DFT results

We ran DFT-PBE on α-PbF2 [Pnma] and found that its volume of the unit cell (12 atoms) is 202.4 Å³ and its volume per atom is 16.86 Å³. When AlB2-type niobium diboride is calculated with DFT-PBE, the volume of the conventional unit cell is 27.81 Å³ and the number of atoms in the cell is 3. We ran r2SCAN+U on VOCl2 [Ama2] and found that its unit cell volume (16 atoms) is 317.9 Å³ and its volume per atom is 19.87 Å³. When La2ScTe [R-3m] is calculated with DFT-r2SCAN, the unit cell volume (hexagonal axes) is 411.1 Å³ and the number of formula units Z is 3. When Nb4VC2N3 [P-6m2] is calculated with DFT-r2SCAN, the volume of the conventional unit cell (10 atoms) is 106.8 Å³. When Lu6N5 [C2/m] is calculated with DFT-r2SCAN, the cell volume V (Z = 2) is 321.4 Å³ and the volume per atom is 14.61 Å³. When chalcopyrite copper gallium telluride is calculated with PET-OMat-S (machine-learned potential), the unit-cell volume is 451.3 Å³ and the number of formula units Z is 4. When Eu(NH3)2(BH4)2 [Pbcn] is calculated with r2SCAN+rVV10, the unit cell volume is 665.8 Å³ and the number of formula units Z is 4. We ran r2SCAN+rVV10 on LuThSb [I4/mmm] and found that its volume of the conventional unit cell (12 atoms) is 338.4 Å³. When Nb4AlGeC2 [P-6m2] is calculated with DFT-PBEsol, the volume of the conventional unit cell (Z = 1) is 113.5 Å³ and the volume per atom is 14.18 Å³. When Ca2SiSe5 [Cm] is calculated with DFT-r2SCAN, the unit-cell volume is 426.6 Å³, the number of formula units Z is 2 and the volume per atom is 26.66 Å³. When Zr3O2 [Cmc21] is calculated with DFT-r2SCAN, the cell volume V (60 atoms) is 887.4 Å³. We ran MACE-MPA-0 (machine-learned potential) on La2YLuO6 [P3m1] and found that its volume of the conventional unit cell (Z = 1) is 148.8 Å³. We ran DFT-PBEsol on LuSc2CuO6 [P-1] and found that its conventional cell volume (Z = 1) is 111.6 Å³ and its volume per atom is 11.16 Å³. When Nb2CuC MAX phase is calculated with DFT-PBEsol, the volume of the conventional unit cell is 109.4 Å³ and the number of atoms in the cell is 8. When Zn2GaIn3O8 [R-3m] is calculated with WC, the cell volume (hexagonal axes) is 518.1 Å³ and the number of formula units Z is 3. We ran PBEsol+D3(BJ) on Hg2STe [P63mc] and found that its cell volume V is 232.1 Å³, its number of atoms in the cell is 8 and its volume per atom is 29.02 Å³. We ran DFT-HSE06 on Pt2AgAuGa4 [Pm] and found that its unit-cell volume (8 atoms) is 134.6 Å³. When YGe3 [Cmcm] is calculated with DFT (LDA), the unit cell volume is 311.8 Å³ and the number of formula units Z is 4. When CuAgAl2S3Te [P1] is calculated with DFT-PBEsol, the unit-cell volume is 170.3 Å³, the number of formula units Z is 1 and the volume per atom is 21.28 Å³. When BeCd2STe2 [I-4m2] is calculated with rSCAN, the unit cell volume (12 atoms) is 329.5 Å³. We ran DFT-r2SCAN on LaInSbN [R3m] and found that its unit cell volume (hexagonal axes, Z = 3) is 303.8 Å³. We ran r2SCAN+rVV10 on MgAs2Br2 [P-3m1] and found that its volume of the conventional unit cell (5 atoms) is 131.3 Å³. When SnSiO4 [C2221] is calculated with DFT-r2SCAN, the cell volume V is 386.5 Å³ and the number of formula units Z is 4.